First-principles data

We ran DFT (r2SCAN) on PbZnO₂ (#99) and found that its calculated density is 7.31 g/cm^3, its E_hull (compound itself excluded from the hull) is 255 meV/atom and its cohesive energy per atom is 3.68 eV per atom.
When CsY(SeO₃)₂ (#205) is calculated with r²SCAN, of the electrons alone, at long wavelengths, the refractive index (RI) is 1.788 and the linear birefringence is 0.000.